## HfTiO4 (P2/c)
r2SCAN results
conventional cell volume: 132.9 Å³
number of atoms in the cell: 12

## Ag4WTe4 (P1)
r²SCAN+rVV10 results
conventional cell volume (18 atoms): 436.5 Å³

## Al4BP5 (R3m)
HSE06 results
conventional cell volume (hexagonal axes, Z = 3): 563.1 Å³

## Bi2S (P-3m1)
r²SCAN+rVV10 results
conventional cell volume (Z = 6): 542.0 Å³
volume per atom: 30.11 Å³

## MgCdZnSnS4 (I-4)
HSE06 results
conventional cell volume (Z = 2): 400.5 Å³
volume per atom: 25.03 Å³

## Sc3Pd2Ga (P4/mmm)
PBEsol results
conventional cell volume (6 atoms): 106.0 Å³

## Sc3NiGa3Si2 (P-62m)
WC results
conventional cell volume: 143.4 Å³
number of atoms in the cell: 9
volume per atom: 15.94 Å³

## TiMo3 (P4/mmm)
LDA results
conventional cell volume: 59.71 Å³
number of formula units Z: 1
volume per atom: 14.93 Å³

## Pr2NiO4 (I4/mmm)
PBEsol results
conventional cell volume: 174.4 Å³
number of atoms in the cell: 14

## Ti8GaC4 (I4/m)
GFN1-xTB (tight binding) results
conventional cell volume (26 atoms): 332.8 Å³

## Tl2Se5 (I4/m)
MS-PBEl results
conventional cell volume (14 atoms): 442.1 Å³

## NiO (Pm-3m)
r2SCAN results
remark: not the ground state
conventional cell volume: 17.35 Å³
number of formula units Z: 1
volume per atom: 8.673 Å³

## ZnSiN2 (R3m)
PBEsol results
conventional cell volume (hexagonal axes): 125.1 Å³
number of formula units Z: 3

## Cr2O3 (Immm)
r²SCAN+U results
conventional cell volume (10 atoms): 102.3 Å³
volume per atom: 10.23 Å³

## Sc4C2Ge (R3m)
LDA results
conventional cell volume (hexagonal axes): 370.5 Å³
number of formula units Z: 3

## Ag3Mg2F7 (I4/mmm)
r2SCAN results
conventional cell volume (Z = 2): 303.8 Å³

## CaPdAg (Imma)
PBEsol results
conventional cell volume: 234.9 Å³
number of atoms in the cell: 12

## rock-salt UN
vdW-DF-cx results
conventional cell volume: 112.4 Å³
number of formula units Z: 4
volume per atom: 14.05 Å³

## Sn2Sb2Te5 (Cm)
PBEsol results
conventional cell volume: 581.1 Å³
number of atoms in the cell: 18

## NiSi2 (Fm-3m)
GFN1-xTB (tight binding) results
conventional cell volume: 179.6 Å³
number of formula units Z: 4

## Ba2ZrSnO6 (P4/mmm)
r2SCAN results
conventional cell volume (10 atoms): 144.7 Å³

## Cd2SnGeO6 (R3)
PBE results
conventional cell volume (hexagonal axes): 353.1 Å³
number of atoms in the cell: 30

## La3CuGeSe7 (P6_3)
rev-vdW-DF2 results
conventional cell volume: 610.1 Å³
number of formula units Z: 2

## BaCeCuSe3 (Cmcm)
r²SCAN+rVV10 results
conventional cell volume (24 atoms): 649.7 Å³

## HfPtAu2 (P4/mmm)
PBEsol results
conventional cell volume: 69.25 Å³
number of formula units Z: 1

## HfZr3Ir4Sn4 (Pm)
r2SCAN results
conventional cell volume: 234.9 Å³
number of formula units Z: 1

## NiRhZn (P-3m1)
r2SCAN results
conventional cell volume: 75.06 Å³
number of atoms in the cell: 6

## orthorhombic TbMnO3
HSE06 results
conventional cell volume: 227.8 Å³
number of formula units Z: 4
volume per atom: 11.39 Å³

## Al4NPAs2 (I-42m)
GFN1-xTB (tight binding) results
conventional cell volume: 298.8 Å³
number of atoms in the cell: 16
volume per atom: 18.68 Å³

## BaSF (C2/m)
r2SCAN results
conventional cell volume: 273.7 Å³
number of formula units Z: 4

## MnCo2Al4 (R-3m)
r2SCAN results
remark: not the ground state
conventional cell volume (hexagonal axes, 21 atoms): 278.0 Å³
volume per atom: 13.24 Å³

## Zr5CN4 (C2/m)
MACE-MPA-0 (machine-learned potential) results
conventional cell volume (Z = 2): 247.3 Å³